DFT results

According to PET-OMat-S (machine-learned potential), CsRbLi2Br4 [Amm2, orthorhombic] has a mean atomic volume of 34.4 Å³/atom.
At the HISS level, MoZn4 [Im-3m, cubic] (remark: doubtful) shows a mean atomic volume of 22.7 Å³/atom.